According to r2SCAN+rVV10, Te3Br (space group #2) has an effective mass of electrons at an angle of 5° to [111] of 0.15 m_e, an effective mass of electrons at an angle of 11° to [1−1−1] of 1.2 m_e and an electron effective mass along [01−1] of 2.0 m_e.